## PbSi5GeC5 in Cm, No. 8
DFT (LDA) results
unit cell volume (24 atoms): 300.6 Å³

## AgNb in Cmmm, No. 65
MACE-MPA-0 (machine-learned potential) results
remark: doubtful: it relaxed to a cell whose proportions differ from the given one's by over 8%
conventional cell volume: 71.02 Å³
number of atoms in the cell: 4
volume per atom: 17.75 Å³

## Y3Ca5Se8 in R-3m, No. 166
r2SCAN+rVV10 results
unit cell volume (hexagonal axes): 1185 Å³
number of atoms in the cell: 48

## VTaTiC2 in C2, No. 5
DFT-PBEsol results
remark: doubtful: it relaxed to a cell whose proportions differ from the given one's by over 8%
conventional cell volume: 117.7 Å³
number of formula units Z: 2
volume per atom: 11.77 Å³

## Au5Ir2Ba12 in C2/m, No. 12
DFT (r2SCAN) results
unit cell volume: 1606 Å³
number of atoms in the cell: 38

## WPbSe4 in P2/m, No. 10
rev-vdW-DF2 results
volume of the unit cell: 147.5 Å³
number of formula units Z: 1

## Zr2GeO6 in P2/c, No. 13
DFT (r2SCAN) results
cell volume V (Z = 4): 388.1 Å³

## YScN2 in R3m, No. 160
PET-OMat-S+D3(BJ) (machine-learned potential) results
cell volume V (hexagonal axes, 12 atoms): 193.4 Å³